Task: estimate the r2SCAN result for Na3GaS3 (P2_1/c).
Answer: energy above the convex hull 0.0 meV/atom, E_coh 3.36 eV atom⁻¹ and D_calc 2.49 g cm⁻³

Task: estimate the r2SCAN result for Na2Sr3CeO6 (C2/m).
Answer: energy above the convex hull 24 meV/atom, E_coh 5.18 eV atom⁻¹ and D_calc 4.82 g cm⁻³

Task: estimate the r2SCAN result for Nd3ReO7 (Cmcm) (remark: 4f levels left out).
Answer: energy above the convex hull 40 meV/atom, D_calc 7.86 g cm⁻³ and net non-4f magnetic moment 0.00 μB per formula unit

Task: estimate the r2SCAN result for AgRhS2 (P63/mmc).
Answer: energy above the convex hull 0.0 meV/atom, E_coh 4.02 eV atom⁻¹ and D_calc 5.91 g cm⁻³

Task: estimate the r2SCAN result for CuInZrSeS2 (Cmcm).
Answer: energy above the convex hull 82 meV/atom, E_coh 4.45 eV atom⁻¹ and D_calc 5.11 g cm⁻³

Task: estimate the r2SCAN+rVV10 result for C4H8CuF2N2O2 (P21/c).
Answer: energy above the convex hull 206 meV/atom, E_coh 4.34 eV atom⁻¹ and D_calc 2.13 g cm⁻³

Q: What does r2SCAN give for ordered Mg0.75Zn0.25O (P-43m)?
A: The energy above the convex hull is 107 meV/atom, the E_coh is 4.78 eV atom⁻¹ and the D_calc is 3.55 g cm⁻³.

Q: What does r2SCAN give for calcium metaborate-I?
A: The energy above the convex hull is 22 meV/atom, the E_coh is 6.60 eV atom⁻¹ and the D_calc is 2.71 g cm⁻³.
In the lab, CaB2O4 (Pbcn) shows a density of 2.702 g/cm³ (I).